Calculated properties

crystal, space group, theory, magnetic moment [μB per formula unit]
CsCoO2, Fd-3m, DFT-LDA, 1.68